Calculated properties

GFN1-xTB (tight binding) predicts that tetragonal CSi3 (space group P-4m2, No. 115) has a cell volume of 64.15 Å³ and a number of formula units Z of 1.
DFT-PBE predicts that hexagonal HfMo5N6 (space group P-6m2, No. 187) has a cell volume (12 atoms) of 125.8 Å³.
DFT-r2SCAN predicts that Ag2CdSnSe2S2 (space group C2) has a cell volume (Z = 2) of 419.0 Å³.
HISS+SOC predicts that tetragonal TaPd2Al (space group P4/mmm, No. 123) has a cell volume of 59.88 Å³ and a number of formula units Z of 1.
DFT-PBE gives tetragonal Zr2Ag (space group I4/mmm, No. 139) a cell volume of 128.3 Å³, a number of atoms in the cell of 6 and a volume per atom of 21.38 Å³.
DFT-PBEsol gives chalcopyrite lithium gallium telluride (space group I-42d, No. 122) a cell volume of 469.7 Å³ and a number of atoms in the cell of 16.
DFT-r2SCAN gives hexagonal Pt5Ge2 (space group P6_3cm, No. 185) a cell volume (42 atoms) of 692.6 Å³ and a volume per atom of 16.49 Å³.
PBE+D3 predicts that hexagonal GaN (gallium nitride) (space group P6_3/mmc, No. 194) has a cell volume (4 atoms) of 39.66 Å³ and a volume per atom of 9.915 Å³.
r2SCAN+rVV10 gives InGeAsSe (space group P-3m1) a cell volume of 213.5 Å³, a number of formula units Z of 2 and a volume per atom of 26.69 Å³.
DFT-PBEsol gives CuAlS2 (space group Fdd2) a cell volume of 578.3 Å³ and a number of atoms in the cell of 32.
r2SCAN+rVV10 gives monoclinic SrCa3CdF10 (space group Cm, No. 8) a cell volume of 411.0 Å³ and a number of atoms in the cell of 30.
DFT-PBE gives monoclinic MgCd2ZnCo2O6 (space group Cm, No. 8) a cell volume (24 atoms) of 325.7 Å³ and a volume per atom of 13.57 Å³.